When tetragonal AgCu$_2$GaTe$_4$ [No. 121] (+1% biaxial strain in the (001) plane) is calculated with r2SCAN meta-GGA, the atomic volume is 27.7 Å³/atom.
When orthorhombic Hf$_3$C$_2$ [No. 70] is calculated with r2SCAN meta-GGA, the unscreened free-carrier plasma energy ħω_p is 2.82 eV, the smallest principal value of unscreened ħω_p is 2.45 eV, the lowest-energy plasmon is 20.29 eV, the percentage of solar radiation absorbed by an opaque slab is 51 %, the visible light transmission (VLT) through a 10 nm film is 32 % and the hyperbolic bandwidth is 0.00 eV.
We ran r2SCAN meta-GGA on rhombohedral HfMn$_2$ [No. 166] and found that its Mn–Mn nearest-neighbor distance is 2.50 Å and its shortest Hf–Mn distance is 2.91 Å.
We ran r²SCAN+rVV10 on hexagonal Ca$_6$RhTe$_2$ [No. 189] and found that its atomic volume is 29.6 Å³/atom.
When Rb2SBr6 [Fm-3m] is calculated with r²SCAN+rVV10, the energy above the hull (EAH) is 3 meV per atom, the cohesive energy (E$_{coh}$) is 2.46 eV atom⁻¹ and the density is 4.11 g/cm^3.
We ran r2SCAN meta-GGA on NaMgRhF6 [P-31c] and found that its B/G is 1.95, its longitudinal acoustic velocity is 4.56 km/s, its transverse sound velocity is 2.52 km/s, its mean sound velocity v$_m$ is 2.81 km/s, its Debye temperature (Θ$_D$) is 358 K and its minimum lattice thermal conductivity κ$_{min}$ is 0.98 W/(m·K).
When tetragonal Zr$_2$FeIr [No. 123] is calculated with r2SCAN meta-GGA, the atomic volume is 17.2 Å³/atom.
When monoclinic HgZn$_2$CdTe$_4$ [No. 6] is calculated with DFT (PBEsol), the average electron effective mass is 0.04 m0.
When cubic Nb$_6$RhGa [No. 200] is calculated with r2SCAN meta-GGA, the plasma energy ħω_p is 3.27 eV, the Fermi-surface rms average of v$_F$ is 2.57 ×10⁵ m/s and the bulk resistivity × electron mean free path is 13.4 ×10⁻¹⁶ Ω m².
When B19 MoRh [Pmma] (+2% biaxial strain in the (100) plane, other dimensions held) is calculated with SevenNet-0 (machine-learned potential), the ΔE vs. the undeformed cell is 20.22 meV per atom and the average in-plane stress (tensile positive) is 10.39 GPa.
We ran r2SCAN meta-GGA on a neutral missing zirconium atom in hexagonal Hf$_2$ZrCu$_6$ [No. 191] (Zr-rich) and found that its defect formation energy is 2.76 eV.
We ran r2SCAN meta-GGA on the (10$\bar{1}$0) hexagonal MgHfZn$_4$ surface [No. 191] (top layer 2 Zn, then MgHf) and found that its surface energy σ is 1.74 J/m^2.
We ran rev-vdW-DF2 on cubic RhSn$_2$ [No. 225] (-1% biaxial strain in the (001) plane) (remark: without LO-TO splitting) and found that its highest phonon wavenumber at q = 0 (without LO–TO splitting) is 147 cm-1.
When the cubic ZnSe(110)/monoclinic BiScO$_3$(010) interface is calculated with r²SCAN+rVV10, the ideal work of separation is 0.627 J/m^2, the minimum distance across the interface d$_{min}$ is 1.91 Å and the interface dipole Δ is 0.929 eV.
We ran r2SCAN meta-GGA on triclinic LiSrAl$_3$N$_4$ [No. 2] and found that its C11 is 255 GPa, its C12 is 83.6 GPa, its C13 is 75.1 GPa, its C22 is 257 GPa, its C23 is 72.3 GPa and its C33 is 282 GPa.
We ran HSE06 + spin-orbit coupling on electrons in cubic perovskite RbMgF3 [Pm-3m] and found that its thermoelectric power (TEP) at room temperature with doping of 1e+18 per cubic centimetre is -396 μV K⁻¹, its thermoelectric power (TEP) at room temperature with doping of 1e+19 per cubic centimetre is -206 μV K⁻¹ and its thermoelectric power (TEP) at room temperature with doping of 1e+20 per cubic centimetre is -65 μV K⁻¹.